With r²SCAN, we obtain for VMo₃S₈ (#187) a unit cell volume of 226.7 Å³ and a number of atoms in the cell of 12. With r²SCAN+rVV10, we obtain for CsBi₅Te₈ (#12) a volume of the conventional unit cell (Z = 2) of 1065 Å³ and a volume per atom of 38.05 Å³. Calculations on CaZnO₂ (#156) with revPBE+D3 yield a conventional cell volume of 59.46 Å³ and a number of atoms in the cell of 4. With GGA-PBEsol, we obtain for Lu₃InN₄ (#15) a volume of the unit cell of 415.1 Å³ and a number of formula units Z of 4. Calculations on MnV₂O₄ (#227) with PBE0 yield a cell volume V (56 atoms) of 616.0 Å³. With EAM (force field), we obtain for CuTa4W5 (P4/mmm) a unit cell volume of 163.0 Å³, a number of formula units Z of 1 and a volume per atom of 16.30 Å³. With r²SCAN, we obtain for Mn₃CoSn₄ (#123) a unit cell volume (Z = 1) of 148.1 Å³ and a volume per atom of 18.51 Å³. With r²SCAN, we obtain for YCu₂ (#74) a conventional cell volume of 211.6 Å³, a number of formula units Z of 4 and a volume per atom of 17.63 Å³. Calculations on La₃YO₆ (#156) with r²SCAN yield a unit cell volume of 157.1 Å³ and a number of atoms in the cell of 10. Calculations on CoNi14In7 (C2/m) with r²SCAN yield a conventional cell volume of 1259 Å³, a number of atoms in the cell of 88 and a volume per atom of 14.31 Å³. With optB86b-vdW, we obtain for Ba2N (R-3m) a volume of the conventional unit cell (hexagonal axes) of 303.3 Å³ and a number of formula units Z of 3. With r²SCAN+SOC, we obtain for HfRh3 (Pm-3m) a volume of the unit cell of 60.00 Å³ and a number of atoms in the cell of 4.